Sc3Co2Ga in P4/mmm was studied in optB86b-vdW (remark: doubtful: it includes the strain energy of another functional's geometry), where its energy of formation equals -0.48 eV per atom.
RbH3FPO4 in Pna2_1 was studied in r2SCAN, where its energy of formation equals -1.92 eV per atom.
FeNaK2Br6 in Fm-3m was studied in PBEsol (remark: not the ground state), where its energy of formation equals -1.26 eV per atom.
NiLiNa2Cl6 in P1 was studied in r²SCAN+U, where its energy of formation equals -1.46 eV per atom.
Ti3LaBa2O9 in Cmmm was studied in r²SCAN+U, where its energy of formation equals -3.48 eV per atom.
Within r2SCAN, Au3Sr4Ge in Pmm2 is found to have an energy of formation of -0.74 eV per atom.
DyMn6Sn6 in P6/mmm was studied in r2SCAN, where its energy of formation equals -0.19 eV per atom.
Within WC, ZrHgF6 in P-31c (remark: doubtful: it includes the strain energy of another functional's geometry) is found to have an energy of formation of -2.85 eV per atom.
TiSnNbO6 in P-31c was studied in r²SCAN+U, where its energy of formation equals -2.66 eV per atom.
WAlAuO6 in Pmma was studied in r2SCAN, where its energy of formation equals -1.91 eV per atom.
Within r²SCAN+U, SnNiLiO4 in Imma is found to have an energy of formation of -1.67 eV per atom.
HfGeO4 in I41/amd was studied in r²SCAN+D3(BJ)-ATM, where its energy of formation equals -2.84 eV per atom.